Calculated properties

When cubic PtAg<sub>3</sub> (Pm-3m) is calculated with LAK, the unit cell volume (4 atoms) is 73.05 Å³ and the volume per atom is 18.26 Å³. We ran PET-OMat-S (machine-learned potential) on TiMoCo4 (F-43m) and found that its cell volume V (Z = 4) is 289.6 Å³. When CsRbMg2Sb2 (P4mm) is calculated with r2SCAN, the unit cell volume is 214.0 Å³ and the number of formula units Z is 1. When tetragonal Hf<sub>3</sub>SrBa<sub>2</sub>O<sub>9</sub> (P4/mmm) is calculated with SevenNet-0 (machine-learned potential), the volume of the unit cell is 219.3 Å³ and the number of atoms in the cell is 15. When monoclinic Mg<sub>2</sub>Ge<sub>2</sub>SbAs<sub>3</sub> (C2) is calculated with PBEsol, the volume of the conventional unit cell is 418.0 Å³ and the number of formula units Z is 2. When trigonal ScSiTe<sub>3</sub> (P-31m) is calculated with r2SCAN+D3(BJ), the volume of the conventional unit cell is 305.1 Å³ and the number of formula units Z is 2. We ran PET-MAD-S 1.6 (machine-learned potential) on Ba10AsP5 (Amm2) and found that its volume of the conventional unit cell is 1142 Å³ and its number of formula units Z is 2. We ran r2SCAN on Ta7Ge (Fmmm) and found that its volume of the unit cell (Z = 4) is 569.0 Å³ and its volume per atom is 17.78 Å³.